Calculated properties

With r2SCAN, we obtain for a Sb-on-Te substitution (Sb_Te) (2-fold site) in Ga2Te3 (I41md) (1 of 18 replaced) a total spin moment ms of the cell of 1 Bohr magnetons and a maximum local spin moment of 0.372 Bohr magnetons.

Calculations on a neutral missing As atom (V_As) (site 1 of 3) in Ga3NAs2 (Pmm2) (24-site supercell) with r2SCAN (remark: doubtful) yield a total spin moment ms of the cell of 0.331 Bohr magnetons and a maximum local spin moment of 0.038 Bohr magnetons.

With r2SCAN, we obtain for a Hg-on-Ga substitution (Hg_Ga) in V2Ni9Ga (P4/mmm) (1 of 4 replaced) (remark: doubtful) a total spin moment ms of the cell of 2.482 Bohr magnetons.

Calculations on a Zn-on-Mn substitution (Zn_Mn) (site 1 of 2) in RuMn3S6 (R-3) (1 of 9 replaced) with HSE12s (remark: not the ground state; doubtful: a reported test of magnetic order or of stability may not show what is said of it) yield a total spin moment ms of the cell of 28 Bohr magnetons.

Calculations on Ir substituting for Se (site 2 of 2) in GaSe (P-6m2) (25% Ir) with rev-vdW-DF2 (remark: doubtful: the moment doesn't fit the electron count, so bands are partly filled on this k-mesh) yield a total spin moment ms of the cell of 0.503 Bohr magnetons and a maximum local spin moment of 0.450 Bohr magnetons.

With r2SCAN, we obtain for Ti substituting for Ge in Heusler FeCo2Ge (Fm-3m) (1 in 8) a total spin moment ms of the cell of 47.91 Bohr magnetons and a maximum local spin moment of 3.155 Bohr magnetons.

Calculations on an Al-on-Ag substitution (Al_Ag) in AgBC4N4 (P-43m) (1 of 4 replaced) with r2SCAN+rVV10 yield a total spin moment ms of the cell of 2 Bohr magnetons and a maximum local spin moment of 0.096 Bohr magnetons.

Calculations on an I-on-S substitution (I_S) (site 1 of 3) in Cu2ZnSiS4 (Pmn21) (dopant: I, 12.5%) with PBEsol (remark: doubtful: the moment doesn't fit the electron count, so bands are partly filled on this k-mesh) yield a total spin moment ms of the cell of 0.750 Bohr magnetons and a maximum local spin moment of 0.172 Bohr magnetons.

Calculations on N substituting for O (site 1 of 3) in YCrO4F (C2/m) (1 in 16) with r2SCAN yield a total spin moment ms of the cell of 1 Bohr magnetons and a maximum local spin moment of 0.590 Bohr magnetons.

Calculations on a neutral O vacancy (site 2 of 4) in ZnV2O4 (R3m) (28-atom cell) with r2SCAN+D3(BJ)-ATM yield a total spin moment ms of the cell of 16 Bohr magnetons and a maximum local spin moment of 1.670 Bohr magnetons.

Calculations on neutral Ag on the Se site (Ag_Se) in AgGaSe2 (P-4m2) (32-site supercell) with LAK yield a total spin moment ms of the cell of 1 Bohr magnetons and a maximum local spin moment of 0.135 Bohr magnetons.

Calculations on As substituting for Se (site 1 of 2) in Mo2S3Se (R3m) (1 in 6) with r2SCAN (remark: doubtful) yield a total spin moment ms of the cell of 0.252 Bohr magnetons and a maximum local spin moment of 0.048 Bohr magnetons.

With PBEsol+D3(BJ), we obtain for a neutral missing K atom (V_K) in KCdFCl2 (P21/m) (30-site supercell) a total spin moment ms of the cell of 1 Bohr magnetons and a maximum local spin moment of 0.162 Bohr magnetons.

With PBEsol, we obtain for a Gd-on-Ba substitution (Gd_Ba) in scheelite-type BaWO4 (dopant: Gd, 12.5%) (remark: doubtful) a total spin moment ms of the cell of 7.333 Bohr magnetons and a maximum local spin moment of 6.713 Bohr magnetons.

Calculations on a neutral O interstitial in LiSr4Fe3O12 (Im-3m) (40-atom cell) with HSE12s (remark: doubtful) yield a total spin moment ms of the cell of 21.24 Bohr magnetons.

With r2SCAN+D3(BJ), we obtain for V substituting for Ti in TiSe2O6 (R3) (1 in 4) a total spin moment ms of the cell of 1 Bohr magnetons and a maximum local spin moment of 0.892 Bohr magnetons.

Calculations on a Hf-on-Y substitution (Hf_Y) in beta-Y2Si2O7 (C2/m) (1 of 6 replaced) with PBEsol+SOC yield a total spin moment ms of the cell of 0.928 Bohr magnetons, a maximum local spin moment of 0.465 Bohr magnetons and a largest magnitude of the atomic orbital moment μL of 0.139 Bohr magnetons.

Calculations on a N-on-O substitution (N_O) (site 3 of 4) in SrB4O7 (Pmn21) (1 of 28 replaced) with r2SCAN+D3(BJ)-ATM yield a total spin moment ms of the cell of 1 Bohr magnetons and a maximum local spin moment of 0.503 Bohr magnetons.

With r2SCAN, we obtain for a neutral missing La atom (V_La) (site 1 of 2) in NaLa2TaO6 (R3) (30-site supercell) a total spin moment ms of the cell of 3 Bohr magnetons.

With vdW-DF, we obtain for a neutral missing Ti atom (V_Ti) in tetragonal BaTiO3 (40-site supercell) a total spin moment ms of the cell of 3.997 Bohr magnetons and a maximum local spin moment of 0.515 Bohr magnetons.

With r2SCAN, we obtain for an As-on-Ag substitution (As_Ag) in AgAlS2 (P3m1) (1 of 9 replaced) a total spin moment ms of the cell of 2 Bohr magnetons and a maximum local spin moment of 0.486 Bohr magnetons.

With r2SCAN+D4, we obtain for a neutral missing K atom (V_K) (3-fold site) in cubic KBiO3 (Pn-3) (60-site supercell) a total spin moment ms of the cell of 0.990 Bohr magnetons and a maximum local spin moment of 0.042 Bohr magnetons.

With r2SCAN, we obtain for a S-on-I substitution (S_I) in Rb3OI (Pm-3m) (1 of 8 replaced) a total spin moment ms of the cell of 1 Bohr magnetons and a maximum local spin moment of 0.138 Bohr magnetons.

Calculations on In substituting for Ca in SrCa2O3 (P-3m1) (1 in 8) with LDA (VWN) (remark: doubtful) yield a total spin moment ms of the cell of 0.104 Bohr magnetons and a maximum local spin moment of 0.031 Bohr magnetons.